Computed values

We ran r2SCAN shifted to the HSE06 gap on GeRuTe (P2₁/c, No. 14) and found that its RI at 589 nm (vibration direction 13° from a) is 4.24, its refractive index (589 nm, 15° from c) is 4.69 and its refractive index along the b axis at 589 nm is 4.98.
When the Ca-Pt-Zn compound CaPtZn (P6₃/mmc, No. 194) is calculated with DFT (r2SCAN), the mean Bader charge on calcium atoms is 1.43 e, the mean Bader charge on platinum atoms is -1.51 e and the mean Bader charge on zinc atoms is 0.08 e.
When the Zr-Rh-Al compound ZrRhAl (P6̄2m, No. 189) is calculated with hybrid DFT (HSE06), the cell volume per atom is 17.0 Å3/atom.
When AuScS₂ (gold scandium sulfide) (R3̄m, No. 166) (fixed AuAlS₂ cell) is calculated with DFT (PBEsol), the calculated smallest valence-to-conduction band gap at the same k-point is 1.284 eV.
We ran r2SCAN shifted to the HSE06 gap on Li2CeTmSe4 (P2/m) and found that its long-wavelength index of refraction is 2.28, its clamped-ion dielectric permittivity ε(∞) is 5.21, its refractive index at a wavelength of 589 nm is 2.38, its optical birefringence (λ → ∞) is 0.096, its birefringence at 589 nm is 0.118 and its direct optical absorption onset E_onset at 1 μm⁻¹ is 2.65 eV.
We ran DFT (r2SCAN) on the (010) facet of Sc-Ru-Zn compound Sc₆RuZn₅ (Cmmm, No. 65) (outermost layer Sc₂Zn₂, subsurface Sc₂RuZn) and found that its mean in-plane tensile surface stress is 0.8 N/m.
When Sr₂CaWO₆ (strontium calcium tungsten oxide) (P2₁/c, No. 14) is calculated with optB88-vdW, the formation enthalpy is -3.13 eV/atom.
We ran hybrid DFT (HSE06) on CaV₂O₅ (calcium vanadium oxide) (Cmcm, No. 63) and found that its maximum magnitude of the atomic-sphere moment μ(V) is 0.71 μB.
We ran DFT (r2SCAN) on the Zn-Ti-Rh compound Zn₃TiRh₄ (P4/mmm, No. 123) (fixed Al₃TiRh₄ cell) (remark: without LO-TO splitting) and found that its highest Γ-point phonon frequency is 273 cm⁻¹.
When ordered Cd₀.₇₅Hg₀.₂₅S₀.₂₅Se₀.₂₅Te₀.₅ (Amm2, No. 38) is calculated with SCAN, the calculated electronic band gap is 0.17 eV.
We ran DFT (r2SCAN) on SrSiN2 (P21/c) and found that its clamped-ion dielectric permittivity ε(∞) is 4.43, its ε_ionic is 10.1, its index of refraction is 2.10, its n_max − n_min is 0.050, its sub-gap reflectivity R is 0.127 and its electronic polarizability is 7.01 Å³ per formula unit.
We ran DFT (r2SCAN) on BaPt₃As (barium platinum arsenide) (Cmcm, No. 63) and found that its average interband ε₂ between 800 and 2500 nm is 27.
We ran DFT (r2SCAN) on TlRbLi₂Te₂ (thallium rubidium lithium telluride) (P4mm, No. 99) (fixed CsRbLi₂Te₂ cell) and found that its calculated electronic band gap is 2.01 eV.
We ran hybrid DFT (HSE06) on the (110) facet of Y-Sc-Ag compound Y₂ScAg (P4/mmm, No. 123) (slab thickness = 7.4 Å) (remark: doubtful: it includes the strain energy of another functional's geometry) and found that its surface energy σ is 0.96 J/m^2.
When Ba₄Mn₃ZrO₁₂ (barium manganese zirconium oxide) (R3̄m, No. 166) is calculated with r2SCAN+U shifted to the HSE06 gap, the real part of the refractive index at 589 nm with the electric field perpendicular to c is 2.24 and the refractive index n_c at 589 nm is 2.35.
When Al₆P₅As (C222, No. 21) is calculated with GFN1-xTB (tight binding) (remark: without LO-TO splitting), the highest Γ-point phonon frequency is 403 cm⁻¹.